With r²SCAN, we obtain for Rh$_{3}$In$_{3}$Sn (space group R$\bar{3}$m, no. 166) a DOS at E$_{F}$ of 0.44 per eV per atom.
With HSE06 with spin–orbit coupling, we obtain for p-type carriers in molybdenum diphosphide (space group Cmc2$_{1}$, no. 36) a peak relaxation-time-normalized power factor at 300 K of 0.15 ×10¹⁰ W/(m K² s), a peak relaxation-time-normalized power factor at 600 K of 0.71 ×10¹⁰ W/(m K² s) and a peak relaxation-time-normalized power factor at 900 K of 1.5 ×10¹⁰ W/(m K² s).
With r²SCAN+rVV10, we obtain for a (101)-oriented Ba$_{8}$Bi$_{4}$OF$_{2}$ surface (space group I4/mmm, no. 139) (a half layer of BaO termination above Ba) an offset of occupied surface levels above the VB edge of 0.14 eV and an azimuthally averaged tensile surface stress of 0.3 N/m.
Calculations on the (010) surface of Pr2Tl (space group Pmmn) (ending in Pr over Pr2Tl2) with r²SCAN yield a vacuum work function of 2.64 eV.
Calculations on CrFeAs (space group F$\bar{4}$3m, no. 216) with r²SCAN yield a ⟨q$_{Bader}$⟩(Cr) of 0.83 e, a ⟨q$_{Bader}$⟩(Fe) of 0.00 e and a ⟨q$_{Bader}$⟩(As) of -0.83 e.
With rVV10, we obtain for kawazulite (Bi$_{2}$Te$_{2}$Se) a min. optical phonon freq. at Γ (imag. as negative) of 36.74 cm⁻¹.
With GGA-PBEsol, we obtain for nickel diphosphide (space group Pnnm, no. 58) a ΔH$_{f}$ of -0.49 eV per atom. In experiments on NiP2 (C2/c), the formation enthalpy is -129.3 kJ/mol (298 K, relative to white phosphorus).
Calculations on TaPd$_{4}$Pt$_{4}$ (space group I4/mmm, no. 139) with r²SCAN yield an average volume of tantalum atoms by Bader partitioning of 11.6 Å³, an average volume of palladium atoms by Bader partitioning of 14.7 Å³ and an average volume of platinum atoms by Bader partitioning of 16.7 Å³.
With r²SCAN, we obtain for La$_{3}$Pd$_{7}$Sb$_{4}$ (space group C2/m, no. 12) a ΔH$_{f}$ of -0.96 eV per atom.
Calculations on an aluminum-on-niobium substitution (Al$_{Nb}$) in potassium niobate (space group Pm, no. 6) (sublattice concentration 1/8) with PET-OMat-S+D3(BJ) (machine-learned potential) yield a substitutional energy of 3.64 eV.
With r²SCAN+rVV10, we obtain for a (10$\bar{1}$4)-oriented CBTS surface (space group P3$_{1}$21, no. 152) an E$_{surf}$ of 0.65 J/m^2.
Calculations on PbNiCr$_{2}$O$_{8}$ (space group P$\bar{3}$m1, no. 164) with r²SCAN+U yield an energy above the hull (EAH) of 35 meV atom⁻¹, a density of 4.81 g/cm³ and a formation enthalpy with spin-orbit coupling of -1.562 eV per atom.
With r²SCAN+rVV10, we obtain for YMg (100) on top of ScAl$_{3}$N$_{4}$ (010) [wurtzite (11-20)] (remark: this method failed a lab check: work of separation) a W$_{sep}$ of 2.17 J/m^2.
Calculations on SrPbAlNbO6 (space group F-43m) with G0W0+BSE yield a binding energy of the lowest Q = 0 exciton of 0.587 eV and a 589 nm refractive index with excitonic contributions included of 2.483.
Calculations on Ca$_{4}$YScTe$_{6}$ (space group C2/m, no. 12) with LDA yield a calculated band gap of 0.00 eV.
With r²SCAN+U, we obtain for Ba2Cu(BO3)2 (space group C2/m) a ⟨q$_{Bader}$⟩(Ba) of 1.62 e, a ⟨q$_{Bader}$⟩(Cu) of 1.17 e, a ⟨q$_{Bader}$⟩(B) of 2.40 e and a ⟨q$_{Bader}$⟩(O) of -1.53 e.
Calculations on V$_{12}$MnAl$_{3}$ (space group Pmmm, no. 47) with r²SCAN yield an intraband plasma frequency of 2.18 eV, a Fermi velocity v$_{F}$ (rms) of 1.76 ×10⁵ m/s, a ρλ of 20.4 ×10⁻¹⁶ Ω m², a minimum unscreened plasma frequency of 1.93 eV, a ħω_p (max) of 2.32 eV and a ρλ along the most favorable axis of 18.0 ×10⁻¹⁶ Ω m².
With r²SCAN with spin–orbit coupling, we obtain for NaCaB$_{5}$O$_{9}$ (space group P2$_{1}$/c, no. 14) a VB spin splitting of 0.00 meV, a coefficient α of the SOC-induced valence-band spin splitting of 0.00 eV Å, a conduction-band spin splitting of 0.00 meV and a spin-splitting coefficient α for conduction electrons of 0.00 eV Å.
Calculations on Li16Al4SiTe12 (space group I23) with HSE yield a calculated minimum direct energy gap of 2.64 eV, a density of 3.79 g/cm³ and an energy above the convex hull of competing phases of 92 meV atom⁻¹.
Calculations on C$_{12}$H$_{13}$BF$_{2}$O$_{4}$ (space group P$\bar{1}$, no. 2) with HSE yield a calculated band gap of 3.49 eV.
With r²SCAN with spin–orbit coupling, we obtain for YAc(BO$_{3}$)$_{2}$ (space group C2/c, no. 15) a VB spin splitting of 0.00 meV, a coefficient α of the SOC-induced valence-band spin splitting of 0.00 eV Å, a conduction-band spin splitting of 0.00 meV and a spin-splitting coefficient α for conduction electrons of 0.00 eV Å.
Calculations on Li on Cd's site in MgCd3Se4 (space group P-43m) (in the growth that favours it most) with r²SCAN+rVV10 with HSE06 band edges (remark: further charges may be stable) yield a defect formation energy of the +1 charge state for E$_{F}$ at the valence band edge of 1.21 eV, a defect formation energy of the 0 charge state for E$_{F}$ at the valence band edge of 1.10 eV and a defect formation energy of the -1 charge state for E$_{F}$ at the valence band edge of 1.45 eV.
With HSE, we obtain for an yttrium-on-barium substitution (Y$_{Ba}$) in BaCuSi (space group P2$_{1}$3, no. 198) (sublattice concentration 1/8) a D(E) averaged from about 0.4 eV below to about 0.4 eV above E$_{F}$ of 0.415 states/eV per atom.
Calculations on an arsenic-on-selenium substitution (As$_{Se}$) (site 1 of 5) in ordered Mg$_{0.4}$Cd$_{0.6}$Se (space group Cm, no. 8) (sublattice concentration 1/15) with HISS yield a calculated maximum bandgap in the neighbourhood of the Fermi energy of 1.082 eV, a calculated electronic gap between occupied and empty levels of 0.985 eV, a total spin magnetic moment of the cell of 1 Bohr magnetons and a maximum spin magnetic moment on a single atom of 0.398 Bohr magnetons.